When monoclinic Sc₂InAlGaN₅ [C2/m, monoclinic] is calculated with SevenNet-l3i5 (machine-learned potential), the cell volume V is 436.3 Å³ and the number of formula units Z is 4.
When orthorhombic CrPtNi₆ [Fmmm, orthorhombic] is calculated with DFT (PBEsol), the cell volume V (32 atoms) is 355.5 Å³.
When orthorhombic Sc₂Cu₃Al₅ [Cmc2₁, orthorhombic] is calculated with r2SCAN meta-GGA, the unit cell volume (40 atoms) is 631.2 Å³ and the volume per atom is 15.78 Å³.
We ran SevenNet-l3i5 (machine-learned potential) on orthorhombic LiSi₂P₃ [Imm2, orthorhombic] and found that its cell volume (12 atoms) is 229.1 Å³ and its volume per atom is 19.10 Å³.
We ran DFT (PBE) on monoclinic HfTi₂O₆ [C2, monoclinic] and found that its unit cell volume is 380.8 Å³ and its number of formula units Z is 2.
When cubic Rb₂LiAlF₆ [Fm-3m, cubic] is calculated with r2SCAN meta-GGA, the cell volume (Z = 4) is 523.3 Å³.
We ran WC on tetragonal Y₆Ru₄AgAu [I4/mmm, tetragonal] and found that its unit cell volume is 482.9 Å³ and its number of atoms in the cell is 24.
When rhombohedral CsLi₂CeBr₆ [R-3, rhombohedral] is calculated with r²SCAN+U, the volume of the conventional unit cell (hexagonal axes) is 1146 Å³ and the number of atoms in the cell is 30.
We ran mBEEF on TiTaGe [P4/nmm] and found that its cell volume V (6 atoms) is 94.59 Å³.
We ran AM05 on hexagonal Ba₂Ag₂SnAs [P-6m2, hexagonal] and found that its volume of the conventional unit cell is 176.0 Å³ and its number of atoms in the cell is 6.
When Sb2Te5 [Fdd2] is calculated with HSE06 hybrid DFT, the unit cell volume is 2587 Å³, the number of atoms in the cell is 56 and the volume per atom is 46.20 Å³.
We ran PBE+D3(BJ) on monoclinic In₃Sb₃SeTe₈ [Cm, monoclinic] and found that its volume of the unit cell (30 atoms) is 909.1 Å³.
When monoclinic Sn₂Ge₃STe₄ [Cm, monoclinic] is calculated with PET-MAD-S 1.6 (machine-learned potential), the cell volume is 598.6 Å³ and the number of formula units Z is 2.
We ran Stillinger-Weber (force field) on Zn2SSe [P-4m2] and found that its unit cell volume is 85.91 Å³, its number of formula units Z is 1 and its volume per atom is 21.48 Å³.
We ran r2SCAN meta-GGA on Cr6Pt [C2/m] and found that its volume of the unit cell (Z = 14) is 1314 Å³ and its volume per atom is 13.41 Å³.
We ran optB88-vdW on monoclinic TaPtS₄ [P2/m, monoclinic] and found that its cell volume (Z = 1) is 120.2 Å³.
When NbP2 [C2/m] is calculated with DFT (PBEsol), the unit-cell volume is 187.4 Å³, the number of atoms in the cell is 12 and the volume per atom is 15.62 Å³.
When K4NaF6 [R-3c] is calculated with r2SCAN meta-GGA, the unit cell volume (hexagonal axes) is 1117 Å³, the number of formula units Z is 6 and the volume per atom is 16.92 Å³.
When rhombohedral YP₃ [R-3m, rhombohedral] is calculated with r²SCAN+rVV10, the cell volume V (hexagonal axes, Z = 6) is 517.7 Å³.
We ran DFT (PBE) on Sr2HfZrO6 [P4/mmm] and found that its conventional cell volume is 143.6 Å³ and its number of formula units Z is 1.
When orthorhombic titanium oxybromide [Pmmn, orthorhombic] is calculated with HSE06+D3, the unit cell volume (6 atoms) is 108.4 Å³ and the volume per atom is 18.07 Å³.
We ran r2SCAN meta-GGA on trigonal MgScCuP₂ [P3m1, trigonal] and found that its volume of the unit cell is 88.01 Å³ and its number of formula units Z is 1.
We ran r²SCAN+U on Cu2CoSiO5 [C2/m] and found that its unit-cell volume is 411.8 Å³ and its number of atoms in the cell is 36.
We ran r2SCAN meta-GGA on MnAlSi [I4mm] and found that its unit cell volume (Z = 2) is 71.22 Å³.
We ran r2SCAN meta-GGA on tetragonal MoPt₆Zn [P4/mmm, tetragonal] and found that its cell volume V is 120.0 Å³ and its number of formula units Z is 1.
When orthorhombic ZrTi₃Ge₂ [Fmm2, orthorhombic] is calculated with MACE-MPA-0 (machine-learned potential), the cell volume V is 410.0 Å³ and the number of formula units Z is 4.
We ran rev-vdW-DF2 on tetragonal LiRh₂NiC [P4/mmm, tetragonal] and found that its volume of the conventional unit cell is 59.84 Å³, its number of formula units Z is 1 and its volume per atom is 11.97 Å³.
When orthorhombic In₄PAsSb₂ [Fmm2, orthorhombic] is calculated with DFT-LDA, the unit cell volume is 952.8 Å³ and the number of atoms in the cell is 32.
When hexagonal RuAl₃ [P6₃/mmc, hexagonal] is calculated with DFT-LDA, the unit cell volume is 119.0 Å³, the number of atoms in the cell is 8 and the volume per atom is 14.88 Å³.
We ran DFT (PBEsol) on monoclinic Cu₂ScAlO₄ [P2/m, monoclinic] and found that its volume of the conventional unit cell is 90.04 Å³, its number of formula units Z is 1 and its volume per atom is 11.26 Å³.
When Ba5Bi2O2 [C2/m] is calculated with HSE06 hybrid DFT, the cell volume V is 631.0 Å³ and the number of atoms in the cell is 18.
We ran r2SCAN meta-GGA on IrRhAl2 [P4/mmm] and found that its volume of the conventional unit cell is 53.23 Å³ and its number of formula units Z is 1.